Computed values

Compound  Space group  Method  Result
GaAl5P6  Pm  GGA-PBEsol  volume of the conventional unit cell (Z = 1) 245.0 Å³
Ba4LiAg3Cu4As8  I-42m  GGA-PBEsol  conventional cell volume 818.7 Å³; number of atoms in the cell 40
zinc-blende indium(III) phosphide  -  GGA-PBEsol  unit cell volume 203.2 Å³; number of formula units Z 4; volume per atom 25.40 Å³
VNbCN  R3m, No. 160  MACE-MPA-0 (machine-learned potential)  unit cell volume (hexagonal axes) 121.1 Å³; number of formula units Z 3
Nb6AgHg3  Amm2, No. 38  r2SCAN+SOC  unit-cell volume (20 atoms) 373.3 Å³
Sc4Y4As4BiSb3  R3m, No. 160  GGA-PBEsol  conventional cell volume (hexagonal axes, 48 atoms) 1162 Å³
As8O4  I-42m, No. 121  r²SCAN  unit-cell volume 520.3 Å³; number of formula units Z 2
InSbO4 (indium antimonate)  Cmmm, No. 65  GGA-PBEsol  cell volume V (Z = 2) 149.0 Å³